- AuIrBa6 (C2/m), (010)-oriented surface: r²SCAN (remark: on (010), nearest to Ba) r2SCAN H2(g) dissociative chemisorption barrier 0.254 eV, r2SCAN transition-state energy for H2 dissociation 0.25 eV